Computed values

Compound  Space group  System  Functional  Remark  Result
indium aluminum bismuth antimonide (InAl4Bi2Sb3)  I-4m2  (001) face  r2SCAN+rVV10  -  surface ionization potential 4.6 eV
intermetallic BaIn2  Imma  hole transport  HSE06 with spin–orbit coupling  -  thermopower S with 1e+18 carriers/cm³ at room temperature 1 uV/K; thermopower S with 1e+19 carriers/cm³ at room temperature 1 uV/K; thermopower S with 1e+20 carriers/cm³ at room temperature 2 uV/K; thermopower S with 1e+21 carriers/cm³ at room temperature 10 uV/K
BiOS  I4/mmm  -  r2SCAN+rVV10  -  E_above_hull 81 meV per atom; cohesion energy 3.75 eV/atom; volumetric mass density 7.64 g/cc; formation energy per atom including spin-orbit coupling -0.777 eV/atom
intermetallic NiAl5  P4/mmm  (110) face, 3.9 Å film  EAM (force field)  -  surface energy per unit area 1.2 J m⁻²
Ag2GeS3  Cc  -  r²SCAN  -  powder d_eff 50.8 pm/V; largest nonlinear optical coefficient d with fundamental and second harmonic polarised in the same direction 89.4 pm/V; Miller δ 0.192 pm/V
zinc nitride (ZnN6)  C2  +1% uniaxial strain along [100]  PBEsol  -  lowest zone-center optical phonon frequency (negative if imaginary) 55.87 1/cm; one-third of the trace of the high-frequency dielectric tensor 3.072; directionally averaged long-wavelength refractive index 1.753
tin oxalate (SnC2O4)  C2/c  -  r2SCAN+rVV10  without LO-TO splitting  ω_max(Γ) 1653 1/cm
Nb4CAs3  P63/mmc  (11-22) surface  r²SCAN  -  electron work function 4.2 eV
iron cobalt boride (Fe2Co2B)  Pm  -  r²SCAN  -  volumetric mass density 7.97 g/cc; energy relative to the most stable decomposition products 25 meV per atom; cohesion energy 5.21 eV/atom; N(EF) 0.32 per eV per atom
Fe7Co  P2/m  -  r²SCAN  -  magnetic moment at the Co site 1.98 μB
CaSc2TiO6  R3  Ca vacancy  r2SCAN with HSE06 band edges  -  trap level Et − Ev (2-/-) 1.31 eV; trap depth Ec − Et (2-/-) 3.90 eV
copper zirconium telluride (Cu4ZrTe4)  I-42m  -  r2SCAN+rVV10 shifted to the HSE06 gap  -  calculated absorption edge offset above Eg 0.28 eV; E_onset (direct absorption, α = 10/μm) 2.45 eV; linear absorption coefficient (direct transitions, 589 nm) 0.00 per μm; limiting efficiency of a 0.5-micrometre-thick solar cell based on the direct absorption spectrum 15.4 %
ordered Ta0.75Nb0.25S2  R-3m  -  r2SCAN+rVV10  -  occupation n_5d per Ta atom 3.8; occupation n_4d per Nb atom 4.0; occupation n_3p per S atom 4.4; normalized first moment of the occupied S 3p projected density of states about EF -3.99 eV
lanthanum(III) fluoride (LaF3)  Pmmn  hole transport  r2SCAN with spin–orbit coupling  -  thermopower S with 1e+18 carriers/cm³ at room temperature 693 uV/K; thermopower S with 1e+19 carriers/cm³ at room temperature 495 uV/K; thermopower S with 1e+20 carriers/cm³ at room temperature 301 uV/K; thermopower S with 1e+21 carriers/cm³ at room temperature 137 uV/K
Ba2CaAl2As4  C2/m  -  r2SCAN+rVV10  -  ratio of bulk modulus to shear modulus 1.63; longitudinal sound velocity vL 4.32 km/s; sound velocity vT (shear mode) 2.51 km/s; average acoustic velocity 2.79 km/s; θD 278 K; minimum lattice thermal conductivity κ_min 0.58 W m⁻¹ K⁻¹
intermetallic Ba3Ag2Ga2  C2/m  -  r²SCAN  -  cell volume per atom 33 Å³ per atom
zinc gold fluoride (ZnAu2F8)  P21/c  point defect Cl_F, site 4e at 0.44 0.7 0.28  HSE06  -  trap level Et − Ev (0/+) 0.67 eV; trap depth Ec − Et (0/+) 3.25 eV
calcium zirconium nitride (CaZr3N4)  Pm-3m  -  r²SCAN  -  shear modulus μ 166 GPa; Young modulus 401 GPa
Bi8NiAl7(BO3)16  C2  -  HSE06  -  calculated electronic band gap 3.4 eV
intermetallic PdPt4Au4  I4/mmm  -  r²SCAN  -  reflectivity (450 nm) 59 %; reflectivity (550 nm) 65 %; reflectivity (633 nm) 68 %; reflectivity (650 nm) 69 %
intermetallic La2AuIn  P4/mmm  -  r²SCAN  metallic, and in good metals electrons carry most of the heat  ratio of bulk modulus to shear modulus 2.88; longitudinal sound velocity vL 3.20 km/s; sound velocity vT (shear mode) 1.56 km/s; average acoustic velocity 1.75 km/s; θD 170 K; minimum lattice thermal conductivity κ_min 0.37 W m⁻¹ K⁻¹
Y6Ge3TeSe2  C2/m  -  r2SCAN+rVV10  -  Te-site Vzz -3.01 ×10²¹ V/m²; asymmetry parameter of the electric field gradient at Te 0.78; Se-site Vzz -1.57 ×10²¹ V/m²; asymmetry parameter of the electric field gradient at Se 0.55
Ca6Mg3AgAu2  Cmmm  -  LDA  -  density of states within about 0.4 eV of the Fermi energy 0.705 states/eV per atom; Ca2MgAu–Ca2MgAg mixing energy (P4/mmm endmembers as reference) -1.113 meV per atom
intermetallic YHf2Rh2  I4/mmm  -  r²SCAN  -  N(EF) with SOC 0.93 per eV per atom; cohesive energy Ec including the spin-orbit interaction 6.03 eV/atom